Computed values

1. GaAlN2 (space group I-42d): r2SCAN shear modulus 122 GPa, elastic modulus 304 GPa, Poisson's ratio σ 0.25, mass density 4.75 g/cm³, modulus of hydrostatic compression 203 GPa, universal anisotropic index 1.1
2. InSc2Al (space group Cmcm, no. 63): HSE06 lowest zone-centre optic mode frequency (negative when imaginary) 33.78 1/cm
3. Mo3NbTa2 (space group P4/mmm, no. 123): PET-OMat-S (machine-learned potential) enthalpy of formation -0.15 eV atom⁻¹
4. Pm-3m YMg(100) on P63/mmc InGaO3(0001): r2SCAN+rVV10 shortest interatomic distance across the interface 1.95 Å, interface dipole potential step ΔV -1.15 eV
5. spinel magnesium orthogermanate: r2SCAN Mg RMS displacement per axis at 0 K 0.047 Å, Ge RMS displacement per axis at 0 K 0.032 Å, O RMS displacement per axis at 0 K 0.050 Å
6. silicon: r2SCAN bulk modulus K 97 GPa; vs experiment: bulk modulus 98 GPa (cubic diamond, 298 K)
7. Zn2Eu3Sb3O14 (space group R-3m, no. 166): HSE06 computed VBM–CBM gap 3.07 eV
8. In2ZnGeN4 (space group I-42m, no. 121): r2SCAN peak electromechanical coupling k² of the shear thickness mode 3.4 %, maximum e_31,f of a clamped film 0.64 C/m2, maximum thin-film energy harvesting figure of merit 3.7 GPa
9. Al20V2Ca (space group Fd-3m, no. 227): r2SCAN C11 175 GPa, C12 57.7 GPa, C44 72.1 GPa
10. YZn2Sn2 (space group Cmcm): PET-OMat-S (machine-learned potential) mean atomic volume 21.7 Å^3/atom
11. Al10PtBa3O20 (space group C2/m, no. 12), free carriers (electrons): r2SCAN + spin-orbit coupling (remark: The electrons are so heavy that they may hop rather than move in bands, which the calculation assumes) absolute Seebeck coefficient S(T = 900 K) at doping level N = 1e+18 cm⁻³ -792 μV K⁻¹, absolute Seebeck coefficient S(T = 900 K) at doping level N = 1e+19 cm⁻³ -594 μV K⁻¹, absolute Seebeck coefficient S(T = 900 K) at doping level N = 1e+20 cm⁻³ -395 μV K⁻¹, absolute Seebeck coefficient S(T = 900 K) at doping level N = 1e+21 cm⁻³ -199 μV K⁻¹
12. CsTl2InCl6 (space group R3): PBEsol lowest zone-centre optic mode frequency (negative when imaginary) 29.67 1/cm, direction-averaged optical dielectric constant 3.239, mean long-wavelength refractive index 1.800, linear birefringence (e-ray index minus o-ray index) -0.038